Calculated properties

When BaAuGeTe<sub>3</sub> in P2<sub>1</sub>/m is calculated with r²SCAN+rVV10, the average partial charge on barium by Bader partitioning is 1.37 e, the average partial charge on gold by Bader partitioning is -0.30 e, the average partial charge on germanium by Bader partitioning is 0.53 e and the average partial charge on tellurium by Bader partitioning is -0.53 e.
We ran r²SCAN on YCr<sub>6</sub>Si<sub>6</sub> in Amm2 and found that its relative change in magnetic moment per unit volumetric strain, (dM/M)/(dV/V) is 3.57 and its bulk modulus −V(∂P/∂V) is 85.0 GPa.
When Pt8Ni in I4/mmm is calculated with r²SCAN+rVV10, the calculated bandgap is 0.00 eV.
We ran GGA-PBEsol on Pd<sub>3</sub>Ni<sub>4</sub> in Imm2 (spins ferromagnetic) and found that its net magnetization is 0.54 μB/atom.